Simulation summary

[DFT (r2SCAN)] BaPdCuP2 (I-4m2, no. 119): mean interband ε2 from 800 to 2500 nm = 12